Simulation summary

La3LuO4Cl4 (No. 107) by SevenNet-l3i5 (machine-learned potential) → volume of the conventional unit cell 459.8 Å³, number of atoms in the cell 24
CdAlAsSe (R3m) by HSE06 → unit cell volume (hexagonal axes) 305.9 Å³, number of atoms in the cell 12
BeCd4Se3Te2 (Imm2) by MACE-MPA-0 (machine-learned potential) → volume of the conventional unit cell (20 atoms) 594.0 Å³
indium(III) telluride (In2Te3) (No. 44) by revTPSS → cell volume (Z = 2) 363.8 Å³, volume per atom 36.38 Å³
MnFe5Si4 (No. 63) by r²SCAN → cell volume 955.2 Å³, number of atoms in the cell 80
Ge2S3Se (No. 166) by PBE → unit cell volume (hexagonal axes) 768.1 Å³, number of formula units Z 6
Ta13Sn3 (No. 38) by r²SCAN → volume of the conventional unit cell 597.8 Å³, number of atoms in the cell 32, volume per atom 18.68 Å³
KAuBr3 (No. 12) by PET-OMat-S+D3(BJ) (machine-learned potential) → cell volume (Z = 4) 636.2 Å³